HSE06 hybrid DFT run on AlCHf2 [R3m] finished: cell volume (hexagonal axes) = 199.5 Å³, number of formula units Z = 3
DFT-LDA run on Pt2Ta [I4/mmm] finished: cell volume = 93.36 Å³, number of atoms in the cell = 6, volume per atom = 15.56 Å³
HSE06 hybrid DFT run on Al2W [Cmcm] finished: cell volume = 179.6 Å³, number of atoms in the cell = 12
r2SCAN meta-GGA run on Ba3Ta5O15 [P4/mbm] finished: cell volume (46 atoms) = 635.7 Å³
DFT-LDA run on Li3O4V [Pmn2_1] finished: cell volume = 161.6 Å³, number of atoms in the cell = 16
r2SCAN meta-GGA run on ReMoP2 [P63/mmc] finished: cell volume = 114.0 Å³, number of formula units Z = 2
r2SCANh run on Be3O4Sr [P-62c] finished: cell volume (16 atoms) = 161.4 Å³
r2SCAN meta-GGA run on CuRb2Sb [Cmcm] finished: cell volume = 581.1 Å³, number of atoms in the cell = 16
r2SCAN meta-GGA run on AsNa3Se3 [R3c] finished: cell volume (hexagonal axes, Z = 6) = 1051 Å³, volume per atom = 25.02 Å³
optPBE-vdW run on Nb4Ru8LiIn3 [Pm-3m] finished: cell volume = 254.6 Å³, number of atoms in the cell = 16, volume per atom = 15.91 Å³
SevenNet-l3i5 (machine-learned potential) run on FePt2V [Pmmn] finished: cell volume = 112.7 Å³, number of formula units Z = 2
r2SCAN meta-GGA run on CaHfN2 [R-3m] finished: cell volume (hexagonal axes) = 155.6 Å³, number of formula units Z = 3
r2SCAN meta-GGA run on Al2OTi6 [P-3m1] finished: cell volume (Z = 1) = 135.4 Å³, volume per atom = 15.04 Å³
MACE-MPA-0 (machine-learned potential) run on MoN2Ta [P-6m2] finished: cell volume (Z = 1) = 42.46 Å³
DFT-LDA run on AlCu2GaS2Se2 [P1] finished: cell volume = 154.0 Å³, number of atoms in the cell = 8
r2SCAN meta-GGA run on As32Be16Ge8MnSn7 [P-4] finished: cell volume = 1335 Å³, number of atoms in the cell = 64
DFT (PBEsol) run on C2In13 [R-3m] finished: cell volume (hexagonal axes, Z = 3) = 1256 Å³
r2SCAN+D3(BJ) run on rock-salt ClCs [Fm-3m] finished: cell volume (Z = 4) = 335.2 Å³
r2SCAN meta-GGA run on Ag2BiSe4Tl [C2/m] finished: cell volume (Z = 2) = 384.2 Å³
r2SCAN meta-GGA run on cubic K3Sb [Fm-3m] finished: cell volume = 604.6 Å³, number of formula units Z = 4, volume per atom = 37.79 Å³
PET-MAD-S 1.6+D3(BJ) (machine-learned potential) run on AuF6Rb2Rh [Fm-3m] finished: cell volume = 666.3 Å³, number of formula units Z = 4
MACE-MPA-0 (machine-learned potential) run on BaMnO6SrZr [F-43m] (remark: not the ground state) finished: cell volume = 533.9 Å³, number of atoms in the cell = 40, volume per atom = 13.35 Å³
r2SCAN+rVV10 run on orthorhombic Ag2CrO4 finished: cell volume = 374.4 Å³, number of atoms in the cell = 28
r2SCAN meta-GGA run on B2EuO6Th [R-3] finished: cell volume (hexagonal axes) = 413.4 Å³, number of formula units Z = 3
rVV10 run on MoTe4W [P-6m2] finished: cell volume = 160.5 Å³, number of formula units Z = 1, volume per atom = 26.76 Å³
r2SCAN meta-GGA run on Li2MgZn2 [P41212] finished: cell volume (20 atoms) = 313.0 Å³
DFT (PBEsol) run on C8Mg3Sr [Cm] finished: cell volume = 325.1 Å³, number of atoms in the cell = 24
r2SCAN meta-GGA run on BaSr3Pd [I4mm] finished: cell volume (Z = 2) = 479.3 Å³, volume per atom = 47.93 Å³
r2SCAN meta-GGA run on F7YZr [P2_1] finished: cell volume (18 atoms) = 278.6 Å³
r2SCAN+rVV10 run on Ge3La5 [P6_3/mcm] finished: cell volume (16 atoms) = 483.5 Å³
HSEsol run on GdAg8Hg16Ga7S32 [P-42m] finished: cell volume = 1494 Å³, number of atoms in the cell = 64
DFT (PBEsol) run on Cs2TaOCl5 [I4mm] finished: cell volume (Z = 2) = 526.7 Å³, volume per atom = 29.26 Å³